Simulation summary

r2SCAN run on La8ZnGa2 (space group C2/m) finished: interband imaginary permittivity ε″ at 0.5 eV = 87, interband imaginary permittivity ε″ at 0.75 eV = 62, interband imaginary permittivity ε″ at 1 eV = 50, interband imaginary permittivity ε″ at 1.25 eV = 41, interband imaginary permittivity ε″ at 1.5 eV = 36, interband imaginary permittivity ε″ at 2 eV = 24
r2SCAN run on Zr3Pd2ZnAl3 (space group P-62m) finished: interband imaginary permittivity ε″ at 0.5 eV = 40, interband imaginary permittivity ε″ at 0.75 eV = 37, interband imaginary permittivity ε″ at 1 eV = 43, interband imaginary permittivity ε″ at 1.25 eV = 47, interband imaginary permittivity ε″ at 1.5 eV = 30, interband imaginary permittivity ε″ at 2 eV = 22
r2SCAN run on YPd2Zn5 (space group Immm) finished: interband imaginary permittivity ε″ at 0.5 eV = 100, interband imaginary permittivity ε″ at 0.75 eV = 78, interband imaginary permittivity ε″ at 1 eV = 48, interband imaginary permittivity ε″ at 1.25 eV = 34, interband imaginary permittivity ε″ at 1.5 eV = 26, interband imaginary permittivity ε″ at 2 eV = 9.9
r2SCAN run on Nb4InC2Bi (space group P-6m2) finished: interband imaginary permittivity ε″ at 3 eV = 17, interband imaginary permittivity ε″ at 5 eV = 12